DFT results

Compound; Symmetry; Case; Functional; Result
LaCuSnSeS2; Cmcm; -; r2SCAN shifted to the HSE06 gap; "refractive index along the a axis at 589 nm 3.70; real part of the refractive index for E ∥ b at 589 nm 3.54; nc(589 nm) 3.13"
Na2HgZnBr6; R32; -; r2SCAN with spin–orbit coupling; "valence-band spin splitting Δv 15 meV; k-linear spin-splitting coefficient of the valence band 0.07 eV Å; spin splitting of the conduction band 0.00 meV"
LaPO4; P21/c; holes; HSE06 with spin–orbit coupling; "thermoelectric power at 900 K and a carrier density of 1e+18 cm⁻³ 806 μV/K; thermoelectric power at 900 K and a carrier density of 1e+19 cm⁻³ 608 μV/K; thermoelectric power at 900 K and a carrier density of 1e+20 cm⁻³ 410 μV/K; thermoelectric power at 900 K and a carrier density of 1e+21 cm⁻³ 215 μV/K"
Ba3Sb2P; P-62m; -; r2SCAN; "NLO coefficient d_powder 12.2 pm/V; max. d_SHG (all polarizations parallel) 17.7 pm/V; Miller's rule coefficient Δ 0.032 pm/V"